Calculated properties

Ga4AsP3 [P-43m, #215] / PBE+D4 / volume of the conventional unit cell (8 atoms): 166.8 Å³
Li2PdF4 [P21/c, #14] / DFT (r2SCAN) / volume of the conventional unit cell: 149.5 Å³ / number of formula units Z: 2
TiRuO4 [C2/m, #12] / SevenNet-0 (machine-learned potential) / volume of the conventional unit cell: 302.1 Å³ / number of atoms in the cell: 24
millerite (nickel(II) sulfide) / PET-OMat (a learned potential that was trained on PBE), at its own relaxed structure and not DFT's / volume of the conventional unit cell (hexagonal axes): 247.9 Å³ / number of formula units Z: 9
NiAs-type AlAs [P63/mmc] / DFT (LDA) / volume of the conventional unit cell: 70.68 Å³ / number of atoms in the cell: 4 / volume per atom: 17.67 Å³
In2NI [P-6m2, #187] / vdW-DF / volume of the conventional unit cell (Z = 2): 262.2 Å³
CsNiCrF6 [Imma, #74] / PBE+U / volume of the conventional unit cell (36 atoms): 574.2 Å³
Hf2ZrSiO8 [Pm, #6] / DFT-PBEsol / volume of the conventional unit cell (Z = 1): 131.0 Å³ / volume per atom: 10.92 Å³
ε-titanium hydride / DFT (LDA) / volume of the conventional unit cell (Z = 2): 40.81 Å³
C19H13N [P-1, #2] / r2SCAN+rVV10 / volume of the conventional unit cell: 600.6 Å³ / number of formula units Z: 2
V5Al3 [I4/mmm, #139] / DFT-PBEsol / volume of the conventional unit cell (Z = 2): 218.9 Å³
ScOI [Pmmn] / rev-vdW-DF2 / volume of the conventional unit cell (6 atoms): 138.2 Å³
Ti2RuAl [P4/mmm, #123] / DFT (r2SCAN) / volume of the conventional unit cell: 60.56 Å³ / number of formula units Z: 1
Ti2RhPtAg2Al2 [P-4m2, #115] / DFT-PBEsol / volume of the conventional unit cell: 121.3 Å³ / number of atoms in the cell: 8
WMnRuAl [F-43m, #216] / SCAN / volume of the conventional unit cell: 211.2 Å³ / number of formula units Z: 4 / volume per atom: 13.20 Å³
rock-salt HfC [Fm-3m] / WC / volume of the conventional unit cell (Z = 4): 98.54 Å³